Simulation summary

formula, space group, method, result
Nb3Mo2Co, No. 123, DFT-HSE06, volume of the conventional unit cell 94.20 Å³; number of formula units Z 1
ZrPdAl2, No. 63, AM05, cell volume (Z = 4) 268.4 Å³
TaGeSb, P4/nmm, PET-OMat-S (machine-learned potential), conventional cell volume (6 atoms) 116.9 Å³
MgTe, P4/nmm, rev-vdW-DF2, cell volume (4 atoms) 124.9 Å³
Sc3ZnC, No. 74, DFT-r2SCAN, conventional cell volume (Z = 4) 357.8 Å³; volume per atom 17.89 Å³
AgAl3As2Te2, P-4m2, DFT-r2SCAN, cell volume V 212.6 Å³; number of atoms in the cell 8; volume per atom 26.58 Å³
Ti2S, No. 194, DFT (LDA), unit cell volume (Z = 2) 90.92 Å³; volume per atom 15.15 Å³
NbWMoFe, No. 44, DFT-r2SCAN, unit cell volume (Z = 2) 122.4 Å³
Cu4GaP10, No. 160, DFT-r2SCAN, "volume of the conventional unit cell (hexagonal axes, Z = 3) 758.3 Å³"
BiAuS2, No. 166, r2SCAN+D4, "unit cell volume (hexagonal axes, Z = 3) 337.8 Å³"
GeBiSe3, No. 148, rVV10, "unit cell volume (hexagonal axes, 30 atoms) 857.6 Å³"
Co4NiGe, P-6m2, MACE-MPA-0 (machine-learned potential), conventional cell volume 68.64 Å³; number of formula units Z 1; volume per atom 11.44 Å³
In2AlGaSe4, No. 1, DFT-HSE06, conventional cell volume 228.9 Å³; number of formula units Z 1; volume per atom 28.62 Å³
RuCu, No. 221, PET-OMat-S (machine-learned potential), cell volume V 25.70 Å³; number of formula units Z 1; volume per atom 12.85 Å³
ordered BiSbSe0.5Te2.5, No. 12, r2SCAN+D4, cell volume V 668.2 Å³; number of atoms in the cell 20
Ca2Rh2Sn3, No. 12, DFT-r2SCAN, conventional cell volume (14 atoms) 313.9 Å³
tantalum(IV) chloride, No. 12, PBE+D3(BJ), unit cell volume 483.4 Å³; number of formula units Z 4; volume per atom 24.17 Å³
Cs2CrClBr5, No. 107, PET-OMat-S (machine-learned potential), unit cell volume 646.0 Å³; number of atoms in the cell 18
Nb10W, No. 12, GFN1-xTB (tight binding), unit-cell volume (Z = 2) 412.6 Å³
La3W2N7, I4/mmm, DFT-PBE, unit cell volume 332.9 Å³; number of formula units Z 2
CrFeCoPb, No. 216, r2SCAN+rVV10, cell volume V 224.0 Å³; number of atoms in the cell 16
YLuCu2Te4, No. 10, DFT-PBEsol, unit cell volume 210.8 Å³; number of formula units Z 1
krypton, No. 194, vdW-DF3-opt2, unit cell volume 88.21 Å³; number of atoms in the cell 2; volume per atom 44.11 Å³
Mn7GaN, No. 99, DFT-r2SCAN, cell volume 121.5 Å³; number of formula units Z 1